DFT-PBE gives Lu4O3Te3 [Cm] a volume of the unit cell (20 atoms) of 474.9 Å³.
DFT-PBE predicts that Si₃As₄O₁₂ [#146] has a unit-cell volume (hexagonal axes) of 1480 Å³, a number of formula units Z of 3 and a volume per atom of 25.96 Å³.
PET-OMat-S (machine-learned potential) predicts that Sn₂CuAu [#164] has a unit cell volume of 86.48 Å³ and a number of atoms in the cell of 4.
DFT-PBE predicts that Ga₃PAs₂ [#156] has a volume of the conventional unit cell of 136.3 Å³, a number of atoms in the cell of 6 and a volume per atom of 22.72 Å³.